Calculated properties

Task: estimate the DFT-r2SCAN result for La1 Sc1 [P4/mmm, tetragonal].
Answer: width of the photon-energy range with hyperbolic dispersion 0.00 eV and mean imaginary dielectric constant ε₂ due to interband transitions at wavelengths of 800 to 2500 nm 37

Q: What does r²SCAN+rVV10 give for Bi4 Te1 Y5 [Immm, orthorhombic]?
A: The width of the photon-energy range with hyperbolic dispersion is 0.00 eV and the mean imaginary dielectric constant ε₂ due to interband transitions at wavelengths of 800 to 2500 nm is 4.0.

Q: What does DFT-r2SCAN give for Cd7 Th6 [Pbam, orthorhombic]?
A: The width of the photon-energy range with hyperbolic dispersion is 0.00 eV and the mean imaginary dielectric constant ε₂ due to interband transitions at wavelengths of 800 to 2500 nm is 75.

Task: estimate the DFT-r2SCAN result for Ag4 Mg3 Y2 [P-3m1, trigonal].
Answer: width of the photon-energy range with hyperbolic dispersion 0.00 eV and mean imaginary dielectric constant ε₂ due to interband transitions at wavelengths of 800 to 2500 nm 36

Q: What does DFT-r2SCAN give for Ag2 Cu15 La2 [R-3m, rhombohedral]?
A: The width of the photon-energy range with hyperbolic dispersion is 0.00 eV and the mean imaginary dielectric constant ε₂ due to interband transitions at wavelengths of 800 to 2500 nm is 61.

Q: What does DFT-r2SCAN give for Rh3 Sc2 Y3 [Cmcm, orthorhombic]?
A: The width of the photon-energy range with hyperbolic dispersion is 0.00 eV and the mean imaginary dielectric constant ε₂ due to interband transitions at wavelengths of 800 to 2500 nm is 39.

Q: What does DFT-r2SCAN give for Cu4 Ga6 Sr1 [P-6m2, hexagonal]?
A: The width of the photon-energy range with hyperbolic dispersion is 0.00 eV and the mean imaginary dielectric constant ε₂ due to interband transitions at wavelengths of 800 to 2500 nm is 66.

Q: What does DFT-r2SCAN give for Cu8 Ga1 Zn2 [Immm, orthorhombic]?
A: The width of the photon-energy range with hyperbolic dispersion is 0.00 eV and the mean imaginary dielectric constant ε₂ due to interband transitions at wavelengths of 800 to 2500 nm is 26.

Task: estimate the DFT-r2SCAN result for Zn3 Zr1 [Pmmn, orthorhombic].
Answer: width of the photon-energy range with hyperbolic dispersion 0.00 eV and mean imaginary dielectric constant ε₂ due to interband transitions at wavelengths of 800 to 2500 nm 30

Task: estimate the DFT-r2SCAN result for Ca2Au3Al4Si [P-4m2].
Answer: width of the photon-energy range with hyperbolic dispersion 0.00 eV and mean imaginary dielectric constant ε₂ due to interband transitions at wavelengths of 800 to 2500 nm 38

Task: estimate the DFT-r2SCAN result for Cr1 Mo4 Nb3 [P4/mmm, tetragonal].
Answer: width of the photon-energy range with hyperbolic dispersion 0.00 eV and mean imaginary dielectric constant ε₂ due to interband transitions at wavelengths of 800 to 2500 nm 40

Task: estimate the DFT-r2SCAN result for Au1 Nb2 Sn1 [P4/mmm, tetragonal].
Answer: width of the photon-energy range with hyperbolic dispersion 0.00 eV and mean imaginary dielectric constant ε₂ due to interband transitions at wavelengths of 800 to 2500 nm 35